formula; symmetry; case; method; remark; result; measured
La2Pt3InSi4; P-4m2; -; r2SCAN meta-GGA; -; "mean Bader basin volume (La) 20.7 Å³; mean Bader basin volume (Pt) 24.3 Å³; mean Bader basin volume (In) 18.4 Å³; mean Bader basin volume (Si) 14.5 Å³"; -
Al2TiV2O10; P21/m; -; r2SCAN+U; -; bulk modulus 138 GPa; -
NbMnRuIr; F-43m, No. 216; -; r2SCAN meta-GGA; -; "sizes of spin moments (with spin-orbit coupling, Mn) 3.96 μB; sizes of spin moments (with spin-orbit coupling, Ru) 0.51 μB; sizes of spin moments (with spin-orbit coupling, Ir) 0.34 μB; net spin moment (with spin-orbit coupling) 4.88 μB per formula unit"; -
Pd13Pt2Au18; C2, No. 5; distant pair; GAM; doubtful: it includes the strain energy of another functional's geometry; interaction energy of the pair (negative for attraction) 0.026 eV; -
lime (CaO); -; -; r2SCAN meta-GGA; -; distance to the next valence band 0.00 eV; -
Cu4MnS4; I-42m, No. 121; -; r2SCAN meta-GGA; -; energy of formation -0.45 eV per atom; -
K2IrTa3O12; R-3m, No. 166; -; r2SCAN meta-GGA; -; net moment 0.11 μB per atom; -
Bi2SnO6; P-1, No. 2; -; HSE06 hybrid DFT; -; theoretical band gap 1.86 eV; -
Sr3Mn2RuO9; P-3m1; -; HSE06 hybrid DFT; -; theoretical gap of one spin 3.81 eV; -
orthorhombic PbCl2(100) grown on cubic Si(111), coincidence cell 3; -; -; r2SCAN+rVV10; -; shortest distance across 2.14 Å; -
TlPr(SeO3)2; C2/c; -; r2SCAN meta-GGA; -; mean electron mass 1.30 electron masses; -
Ag2NiF5; Pbam, No. 55; -; r2SCAN+U; metallic, and in good metals electrons carry most of the heat; "bulk over shear modulus 3.38; longitudinal sound speed 4.06 km/s; transverse sound speed 1.87 km/s; mean sound speed 2.10 km/s; Debye temperature 273 K; minimum lattice thermal conductivity 0.82 W/(m K)"; -
K3NaMg2F9; P-3m1; -; r2SCAN meta-GGA; -; "mean Bader basin volume (K) 18.3 Å³; mean Bader basin volume (Na) 7.1 Å³; mean Bader basin volume (Mg) 4.3 Å³; mean Bader basin volume (F) 14.9 Å³"; -
NbRuPtZn; I-4m2, No. 119; -; r2SCAN meta-GGA; -; "plasma frequency 5.06 eV; rms Fermi velocity 6.54 ×10⁵ m/s; resistivity times mean free path 12.9 ×10⁻¹⁶ Ω m²; lowest plasma frequency 3.07 eV; highest plasma frequency 7.61 eV; resistivity times mean free path along best axis 5.75 ×10⁻¹⁶ Ω m²"; -
RuRh4Pt5; P4/mmm; -; r2SCAN meta-GGA; -; "mean Bader charge (Ru) 0.38 e; mean Bader charge (Rh) 0.18 e; mean Bader charge (Pt) -0.22 e"; -
La2Pt5Ga4; Fmmm, No. 69; -; r2SCAN meta-GGA; -; states at Fermi level with spin-orbit coupling 0.44 per eV per atom; -
barium metaphosphate (BaP2O6); P-31m, No. 162; using the RaP2O6 cell parameters; DFT (PBEsol); without LO-TO splitting; top optical phonon 886 cm⁻¹; -
K2Pt(CN)6; P-31m; holes; HSE06 + SOC; The holes are so heavy that they may hop rather than move in bands, which the calculation assumes; "Seebeck coefficient at 300 K (doping 1e+18 per cm³) 746 μV/K; Seebeck coefficient at 300 K (doping 1e+19 per cm³) 548 μV/K; Seebeck coefficient at 300 K (doping 1e+20 per cm³) 348 μV/K; Seebeck coefficient at 300 K (doping 1e+21 per cm³) 141 μV/K"; -
Ba2YInS5; Cmc2_1, No. 36; temperature: 600 K; r2SCAN+rVV10; -; "median speed (heat carriers along the worst direction) 1.6 km/s; median lifetime (heat carriers along the worst direction) 7.9 ps"; -
PbZrO3; Pnma; electrons; HSE06 + SOC; -; "highest power factor over relaxation time (600 K) 19 ×10¹⁰ W/(m K² s); highest power factor over relaxation time (900 K) 34 ×10¹⁰ W/(m K² s)"; -
BaFeTeO6; P312, No. 149; -; r2SCAN+U; Force constants that were fitted to randomly displaced supercells do give a clearly imaginary mode, which these waves may have missed; "rms displacement at 298 K (O, c) 0.107 Å; rms displacement at 298 K (O, perpendicular to c) 0.097 Å"; -
beta-bismuth(III) fluoride; -; (0 0 1) surface plane, 2 F termination above F, from the bulk band edges; r2SCAN meta-GGA; -; surface electron affinity 2.28 eV; -
Ba2MgZn3Ge4; P-4m2, No. 115; -; r2SCAN meta-GGA; -; "wavelength (dip in reflectance) 680 nm; reflectance (dip in reflectance) 43 %"; -
La2Cu3Ga; Imm2, No. 44; -; r2SCAN meta-GGA; -; "electrons per atom (filled shells, La 5d) 2.2; band centre from the Fermi level (filled shells, La 5d) -2.12 eV; electrons per atom (filled shells, La 4f) 0.2; band centre from the Fermi level (filled shells, La 4f) -1.63 eV; electrons per atom (filled shells, Cu 3d) 9.7; band centre from the Fermi level (filled shells, Cu 3d) -3.20 eV"; -
NiP2Se6; C2, No. 5; -; r2SCAN+rVV10; -; "gap slope with pressure -92.6 meV/GPa; theoretical gap slope with log volume 2.08 eV; theoretical least direct gap slope with log volume 0.75 eV; hydrostatic bulk modulus 22.4 GPa"; -
Y4Fe4Co12B3C; P-6m2; -; r2SCAN meta-GGA; -; "electrons per atom (filled shells, Y 4d) 2.3; band centre from the Fermi level (filled shells, Y 4d) -2.79 eV; electrons per atom (filled shells, Fe 3d) 6.6; band centre from the Fermi level (filled shells, Fe 3d) -3.20 eV; electrons per atom (filled shells, Co 3d) 7.8; band centre from the Fermi level (filled shells, Co 3d) -2.42 eV"; -
Ca2C3; Fdd2; -; r2SCAN shifted to the HSE06 gap; -; "theoretical onset above band gap 0.12 eV; onset of direct absorption at 10 per μm 2.19 eV; efficiency of an ideal solar cell 0.5 μm thick by direct absorption 23.0 %"; -
PdPt2B2; Cc, No. 9; -; r2SCAN meta-GGA; -; "mean Bader basin volume (Pd) 14.7 Å³; mean Bader basin volume (Pt) 16.8 Å³; mean Bader basin volume (B) 6.4 Å³"; -
Ba3SrRu2O9; P-3m1; -; r2SCAN meta-GGA; -; "nearest neighbours (Ru–O) 1.88 Å; nearest neighbours (Sr–O) 2.36 Å; nearest neighbours (Ba–O) 2.86 Å"; -
Ta3Ni2; I4/mmm, No. 139; -; derived from r2SCAN, and from the RPA on the lowest face (on RPBE's orbitals, with r2SCAN's relaxation); -; ratio of shear modulus times atomic spacing to surface energy by the RPA 5.85; -
ε-iron monosilicide; -; -; DFT (PBEsol); doubtful: the gap is so narrow that the bands may be crossed or inverted; theoretical band gap 0.13 eV; band gap = 0.04 eV (approximate, correlated semiconductor, low-temperature gap)
Cu2ZnSnS4; I-4; +2.4% biaxial strain in the (001) plane; r2SCAN meta-GGA; -; lowest optical phonon at the zone centre (negative if imaginary) 75.33 cm⁻¹; -